Simulation summary

Calculations on a film of cubic Ta(110) on orthorhombic Sb<sub>2</sub>Se<sub>3</sub>(100) with r²SCAN+rVV10 yield a shortest distance across the interface of 2.50 Å and an interface dipole (ID) of 0.15 eV. With r²SCAN+rVV10, we obtain for a film of cubic Cu(100) on rhombohedral Ba<sub>3</sub>Nb<sub>2</sub>O<sub>8</sub>(01-12), fit 3 a shortest distance across the interface of 2.00 Å and an interface dipole (ID) of 1.93 eV. With r²SCAN+rVV10, we obtain for a film of cubic Pt(100) on SiC(100) (F-43m) a shortest distance across the interface of 1.98 Å and an interface dipole (ID) of -0.73 eV. Calculations on a film of cubic YH<sub>2</sub>(110) on cubic CoSb<sub>3</sub>(110) with r²SCAN+rVV10 yield a shortest distance across the interface of 1.60 Å. With r²SCAN+rVV10, we obtain for a film of TaN(11-20) (P-62m) on trigonal Te(10-10) a shortest distance across the interface of 2.99 Å. Calculations on a film of tetragonal Y<sub>2</sub>BiO<sub>2</sub>(001) on cubic PbS(100) with r²SCAN+rVV10 yield a shortest distance across the interface of 2.79 Å and an interface dipole (ID) of 0.533 eV. Calculations on a film of cubic Au(100) on orthorhombic LaOS(201) with r²SCAN+rVV10 yield a shortest distance across the interface of 2.19 Å and an interface dipole (ID) of 1.48 eV. Calculations on Im-3m Ta(110) on P2/c MgWO4(010) with r²SCAN+rVV10 yield a shortest distance across the interface of 2.15 Å and an interface dipole (ID) of 1.35 eV. Calculations on a film of orthorhombic TiSi(001) on orthorhombic BaAu<sub>2</sub>P<sub>4</sub>(001) with r²SCAN+rVV10 yield a shortest distance across the interface of 2.24 Å. Calculations on Ima2 Sr2In2O5(100) on C2/m Ga2O3(100) with r²SCAN+rVV10 yield a shortest distance across the interface of 1.88 Å. With r²SCAN+rVV10, we obtain for a film of tetragonal Nb<sub>3</sub>Si<sub>2</sub>(110) on cubic GaP(110) a shortest distance across the interface of 2.23 Å and an interface dipole (ID) of -0.08 eV. With r²SCAN+rVV10, we obtain for a film of cubic HfMo<sub>2</sub>(100) on cubic MnS(100) a shortest distance across the interface of 2.50 Å and an interface dipole (ID) of -0.22 eV. With r²SCAN+rVV10, we obtain for a film of tetragonal NbAs(001) on orthorhombic Mo<sub>2</sub>C(111) a shortest distance across the interface of 2.19 Å. Calculations on Pm-3m TmTl(100) on I4/mmm Ba4As2O(001) with r²SCAN+rVV10 yield a shortest distance across the interface of 2.85 Å and an interface dipole (ID) of 1.69 eV. With r²SCAN+rVV10, we obtain for a film of cubic BaO(100) on cubic Si(111), fit 4 a shortest distance across the interface of 1.64 Å. Calculations on a film of SiO<sub>2</sub>(100) (P4<sub>1</sub>2<sub>1</sub>2) on tetragonal Ba<sub>2</sub>ZnN<sub>2</sub>(001) with r²SCAN+rVV10 yield a shortest distance across the interface of 1.64 Å. Calculations on Fm-3m NiSi2(111) on Fm-3m Rb2SnCl6(110) with r²SCAN+rVV10 yield a shortest distance across the interface of 2.14 Å and an interface dipole (ID) of 0.19 eV. With r²SCAN+rVV10, we obtain for a film of tetragonal YB<sub>4</sub>(001) on cubic Y<sub>2</sub>Ti<sub>2</sub>O<sub>7</sub>(100) a shortest distance across the interface of 1.39 Å and an interface dipole (ID) of 1.47 eV. With r²SCAN+rVV10, we obtain for a film of tetragonal CoPt(100) on monoclinic Y<sub>2</sub>Si<sub>2</sub>O<sub>7</sub>(110) a shortest distance across the interface of 2.00 Å and an interface dipole (ID) of 1.22 eV. With r²SCAN+rVV10, we obtain for a film of tetragonal TaP(001) on orthorhombic MgSiN<sub>2</sub>(100) a shortest distance across the interface of 2.00 Å. With r²SCAN+rVV10, we obtain for a film of tetragonal TiAl(101) on cubic K<sub>2</sub>O(111) a shortest distance across the interface of 3.42 Å and an interface dipole (ID) of 2.33 eV. Calculations on a film of orthorhombic Ag<sub>3</sub>Sn(100) on orthorhombic KCuO<sub>2</sub>(110) with r²SCAN+rVV10 yield a shortest distance across the interface of 2.12 Å and an interface dipole (ID) of 1.81 eV. With r²SCAN+rVV10, we obtain for P21/m In6S7(001) on P3121 GeO2(01-11), fit 2 a shortest distance across the interface of 2.16 Å. With r²SCAN+rVV10, we obtain for Cmcm DyCl3(021) on Fd-3m Si(111), fit 2 a shortest distance across the interface of 2.23 Å. With r²SCAN+rVV10, we obtain for I4/mmm In(001) on P-4m2 CdZnTe2(100) [zincblende (110)] a shortest distance across the interface of 2.85 Å and an interface dipole (ID) of -0.517 eV. Calculations on a film of SiO<sub>2</sub>(100) (I-42d) on tetragonal AlInAs<sub>2</sub>(100) [zincblende (110)] with r²SCAN+rVV10 yield a shortest distance across the interface of 1.73 Å. Calculations on C2/m TaAs2(20-1) on P-3m1 BaMg2P2(10-11) with r²SCAN+rVV10 yield a shortest distance across the interface of 2.62 Å and an interface dipole (ID) of 1.90 eV. Calculations on a film of cubic AuZn(100) on cubic Sc<sub>4</sub>C<sub>3</sub>(100) with r²SCAN+rVV10 yield a shortest distance across the interface of 2.10 Å. With r²SCAN+rVV10, we obtain for a film of cubic Ag(100) on cubic LiF(100), fit 2 a shortest distance across the interface of 2.84 Å and an interface dipole (ID) of 0.803 eV. With r²SCAN+rVV10, we obtain for a film of tetragonal TaAs(001) on tetragonal Mo<sub>2</sub>N(001) a shortest distance across the interface of 2.21 Å. Calculations on a film of cubic TbHg(110) on orthorhombic Sr<sub>2</sub>PdO<sub>3</sub>(001) with r²SCAN+rVV10 yield a shortest distance across the interface of 2.11 Å and an interface dipole (ID) of 1.59 eV. With r²SCAN+rVV10, we obtain for a film of hexagonal NdGa<sub>2</sub>(10-11) on tetragonal Cu<sub>2</sub>CdSiTe<sub>4</sub>(110), fit 2 a shortest distance across the interface of 2.38 Å and an interface dipole (ID) of -1.08 eV.